Task: estimate the r²SCAN+U+rVV10 result for KFeBr3 in Pnma (at 300 K).
Answer: 50% thermal conductivity accumulation frequency 35 1/cm and 90% thermal conductivity accumulation frequency 96 1/cm

Task: estimate the linear response in r²SCAN result for CaZn2 in P63/mmc.
Answer: electron-phonon coupling parameter λel-ph 0.42

Q: What does r²SCAN give for SrCaAgSi3 in Fmmm?
A: The R at λ = 450 nm is 46 %, the R at λ = 550 nm is 39 %, the R at λ = 633 nm is 38 % and the R at λ = 650 nm is 38 %.

Task: estimate the r²SCAN result for BaAu4Bi in F-43m.
Answer: R at λ = 450 nm 62 %, R at λ = 550 nm 47 %, R at λ = 633 nm 59 % and R at λ = 650 nm 57 %

Q: What does r²SCAN give for the ScPd2Ga/Si(001) interface?
A: The interfacial energy is 0.28 J/m2.

Task: estimate the r²SCAN+rVV10 result for Li2BaSiSe4 in I-42m.
Answer: root-mean-square displacement of lithium along the c axis at 298 K 0.187 angstrom, √⟨u_⊥c²⟩ of Li at 298 K 0.142 angstrom, root-mean-square displacement of barium along the c axis at 298 K 0.101 angstrom, √⟨u_⊥c²⟩ of Ba at 298 K 0.107 angstrom, root-mean-square displacement of silicon along the c axis at 298 K 0.100 angstrom and √⟨u_⊥c²⟩ of Si at 298 K 0.093 angstrom

Q: What does r²SCAN give for Ba3Mg7In4 in C2/m?
A: The calculated band gap is 0.00 eV.

Q: What does MACE-MPA-0 (machine-learned potential) give for a gallium dopant on a copper site in Rb2CuCl2Br2 in P21/c (1 in 4)?
A: The energy of substitution is -2.10 eV.

Task: estimate the SevenNet-l3i5 (machine-learned potential) result for NaGaSi in P63/mmc.
Answer: enthalpy of formation -0.08 eV/atom

Task: estimate the ensemble Monte Carlo (on r²SCAN's valleys corrected by HSE06, with an input set by hand) result for Na2HgSnS4 in I-4 (bands: hse06, direction: fastest, kelvin: 300, field: 100, length: 50, screening: 0.0439) (remark: with an input chosen by hand).
Answer: electron vd,max 1.15 10⁷ cm/s, field E at which electron vd reaches 90% of v_max 45 kV/cm, electron drift velocity under an applied field of 100 kV/cm 1.04 10⁷ cm/s, mean electron energy ⟨E⟩ (F = 100 kV/cm) 0.406 eV, transient electron drift velocity averaged over the initial 50 nm at 100 kV/cm 1.53 10⁷ cm/s and electron drift mobility in the field direction from Monte Carlo simulation 310 cm2/V·s

Task: estimate the r²SCAN result for alpha-LiGaO2 in R-3m.
Answer: G 88 GPa and Young's modulus 218 GPa

Task: estimate the PET-OMat-S (machine-learned potential) result for ZrFe6Ge4Si2 in P6/mmm.
Answer: average volume per atom 13.2 A^3/atom